First-principles data

[r²SCAN+U] EuCl3 in P63/m: ΔE(2+ → 3+) = -2.05 eV per ion, volumetric shrinkage −ΔV/V on valence change from 2+ to 3+ = 12.6 %